DFT results

HSE06 predicts that Mg8CuAg7Sb8 (C2) has a calculated band gap of 0.23 eV.
r²SCAN+rVV10 gives Zn9Be2Mn2As2Te10(101) (P4_2/nmc) (remark: may be polar) a surface formation energy of 0.55 J/m^2.
PET-OMat-S (machine-learned potential) predicts that Na2MnSnSTe3 (Cm) has a lowest zone-center optical phonon frequency (negative if imaginary) of 47.58 cm^-1.
r2SCAN gives Mg2ZnSnF8 (Cmmm) an average atomic basin volume of magnesium from Bader analysis of 4.8 Å³, an average atomic basin volume of zinc from Bader analysis of 8.7 Å³, an average atomic basin volume of tin from Bader analysis of 18.3 Å³ and an average atomic basin volume of fluorine from Bader analysis of 14.8 Å³.